YRu2Ga3 [Cmcm] by DFT-r2SCAN => average QTAIM charge of Y 1.70 e, average QTAIM charge of Ru -0.87 e, average QTAIM charge of Ga 0.02 e
K5UBr8 [I-4] by r2SCAN+U => average QTAIM charge of K 0.85 e, average QTAIM charge of U 2.06 e, average QTAIM charge of Br -0.79 e
C10H2F4 [P21/c] by r2SCAN+rVV10 => average QTAIM charge of C 0.22 e, average QTAIM charge of F -0.68 e
LiVHP3O10 [P2/c] by r2SCAN+U => average QTAIM charge of Li 0.94 e, average QTAIM charge of V 2.08 e, average QTAIM charge of H 0.67 e, average QTAIM charge of P 3.89 e, average QTAIM charge of O -1.54 e
Cr2CoIr [P4/mmm] by DFT-r2SCAN => average QTAIM charge of Cr 0.73 e, average QTAIM charge of Co -0.15 e, average QTAIM charge of Ir -1.32 e
Mn2RuTe6 [P-31m] by r2SCAN+rVV10 => average QTAIM charge of Mn 0.81 e, average QTAIM charge of Ru -0.01 e, average QTAIM charge of Te -0.27 e
Ba5InGa5 [P-6m2] by DFT-r2SCAN => average QTAIM charge of Ba 1.07 e, average QTAIM charge of In -2.17 e, average QTAIM charge of Ga -0.64 e
LaUS3 [Pnma] by DFT-r2SCAN => average QTAIM charge of La 1.86 e, average QTAIM charge of U 1.96 e, average QTAIM charge of S -1.27 e
SrCa3IrO6 [C2] by DFT-r2SCAN => average QTAIM charge of Sr 1.58 e, average QTAIM charge of Ca 1.56 e, average QTAIM charge of Ir 1.59 e, average QTAIM charge of O -1.31 e
K2InVI6 [R3] by r2SCAN+U+rVV10 => average QTAIM charge of K 0.85 e, average QTAIM charge of In 0.94 e, average QTAIM charge of V 1.22 e, average QTAIM charge of I -0.64 e
Ac2AgAu3 [Pmm2] by DFT-r2SCAN => average QTAIM charge of Ac 1.79 e, average QTAIM charge of Ag -0.54 e, average QTAIM charge of Au -1.01 e
Mn3PdPt12 [P4/mmm] by DFT-r2SCAN => average QTAIM charge of Mn 1.13 e, average QTAIM charge of Pd 0.16 e, average QTAIM charge of Pt -0.30 e
MgCoIn4 [Pmma] by DFT-r2SCAN => average QTAIM charge of Mg 1.45 e, average QTAIM charge of Co -0.79 e, average QTAIM charge of In -0.17 e
ScRh2Sb [I4/mmm] by DFT-r2SCAN => average QTAIM charge of Sc 1.55 e, average QTAIM charge of Rh -0.80 e, average QTAIM charge of Sb 0.05 e
La4SnSbN [Cmcm] by r2SCAN+rVV10 => average QTAIM charge of La 1.40 e, average QTAIM charge of Sn -1.98 e, average QTAIM charge of Sb -1.85 e, average QTAIM charge of N -1.78 e
Rb2CdBr4 [P21/m] by r2SCAN+rVV10 => average QTAIM charge of Rb 0.86 e, average QTAIM charge of Cd 0.98 e, average QTAIM charge of Br -0.67 e
YCo2Sn2 [P21/m] by DFT-r2SCAN => average QTAIM charge of Y 1.72 e, average QTAIM charge of Co -0.56 e, average QTAIM charge of Sn -0.30 e
Mg12Au2Ga5 [C2/m] by DFT-r2SCAN => average QTAIM charge of Mg 1.40 e, average QTAIM charge of Au -3.50 e, average QTAIM charge of Ga -1.95 e
La3PdSi3 [C2/m] by DFT-r2SCAN => average QTAIM charge of La 1.37 e, average QTAIM charge of Pd -1.04 e, average QTAIM charge of Si -1.03 e
Nb3Cu2N [P4132] by DFT-r2SCAN => average QTAIM charge of Nb 1.01 e, average QTAIM charge of Cu -0.63 e, average QTAIM charge of N -1.76 e
Mn3FeRh2As3 [Amm2] by DFT-r2SCAN => average QTAIM charge of Mn 0.94 e, average QTAIM charge of Fe 0.37 e, average QTAIM charge of Rh -0.49 e, average QTAIM charge of As -0.73 e
YNi12B6 [R-3m] by DFT-r2SCAN => average QTAIM charge of Y 1.88 e, average QTAIM charge of Ni -0.02 e, average QTAIM charge of B -0.28 e
Hf2CrAl [P4/mmm] by DFT-r2SCAN => average QTAIM charge of Hf 0.87 e, average QTAIM charge of Cr -0.85 e, average QTAIM charge of Al -0.89 e
Gd4Zn5Ge6 [Cmc21] by DFT-r2SCAN => average QTAIM charge of Gd 1.53 e, average QTAIM charge of Zn 0.12 e, average QTAIM charge of Ge -1.12 e
CuIrTe4 [C2/m] by r2SCAN+rVV10 => average QTAIM charge of Cu 0.16 e, average QTAIM charge of Ir -0.39 e, average QTAIM charge of Te 0.06 e
NdPdTl [P-62m] by DFT-r2SCAN => average QTAIM charge of Nd 1.50 e, average QTAIM charge of Pd -1.04 e, average QTAIM charge of Tl -0.47 e
NaMgAlCl6 [P-31c] by DFT-r2SCAN => average QTAIM charge of Na 0.90 e, average QTAIM charge of Mg 1.74 e, average QTAIM charge of Al 2.48 e, average QTAIM charge of Cl -0.85 e
BiGeSbO6 [P-31c] by DFT-r2SCAN => average QTAIM charge of Bi 2.12 e, average QTAIM charge of Ge 2.53 e, average QTAIM charge of Sb 3.06 e, average QTAIM charge of O -1.28 e
CaZn2Ge2 [C2/m] by DFT-r2SCAN => average QTAIM charge of Ca 1.42 e, average QTAIM charge of Zn 0.11 e, average QTAIM charge of Ge -0.82 e
YPd3Cu8 [P3m1] by DFT-r2SCAN => average QTAIM charge of Y 1.71 e, average QTAIM charge of Pd -0.36 e, average QTAIM charge of Cu -0.08 e
Y3Mg2Sb3O14 [R-3m] by DFT-r2SCAN => average QTAIM charge of Y 2.29 e, average QTAIM charge of Mg 1.77 e, average QTAIM charge of Sb 3.10 e, average QTAIM charge of O -1.41 e
Lu6Cu23 [Fm-3m] by DFT-r2SCAN => average QTAIM charge of Lu 1.48 e, average QTAIM charge of Cu -0.39 e